Formula; Symmetry; Method; Magnetic moment [μB/formula unit]
intermetallic ZrTi; Pmma; PBEsol; 0.00